DFT results

HSE06 predicts that MgNa2S2 [Ibam, orthorhombic] has a volume of the unit cell (Z = 4) of 451.6 Å³.

PW91 predicts that fluorite calcium fluoride has a unit-cell volume of 165.5 Å³, a number of formula units Z of 4 and a volume per atom of 13.79 Å³.

SG4 predicts that Ge2Se3Sn2Te [Cm, monoclinic] has a conventional cell volume of 393.8 Å³ and a number of atoms in the cell of 16.

r2SCAN gives AsCeNRh [P4/nmm, tetragonal] a cell volume V (8 atoms) of 137.4 Å³ and a volume per atom of 17.17 Å³.

PBE predicts that hcp Ta [P63/mmc] has a unit cell volume of 37.39 Å³, a number of atoms in the cell of 2 and a volume per atom of 18.69 Å³.

HSEsol predicts that Ba3O4Pt [Pmm2, orthorhombic] has a volume of the conventional unit cell of 143.0 Å³, a number of atoms in the cell of 8 and a volume per atom of 17.88 Å³.

MS2 gives CdCsSe3Y [Cmcm, orthorhombic] a conventional cell volume of 761.8 Å³ and a number of formula units Z of 4.

r2SCAN gives As4Fe [C2221, orthorhombic] a volume of the unit cell of 350.6 Å³ and a number of formula units Z of 4.

PBEsol gives O2P [I41/amd, tetragonal] a cell volume of 119.1 Å³, a number of formula units Z of 4 and a volume per atom of 9.923 Å³.

EAM (force field) predicts that AgAl [Pm-3m, cubic] has a unit cell volume (2 atoms) of 35.79 Å³.

PET-MAD-S 1.6 (machine-learned potential) predicts that zinc-blende ZnS [F-43m, cubic] has a unit cell volume of 156.6 Å³ and a number of atoms in the cell of 8.

r2SCAN predicts that Fe2Pd3 [I4/mmm, tetragonal] has a conventional cell volume (Z = 2) of 139.6 Å³.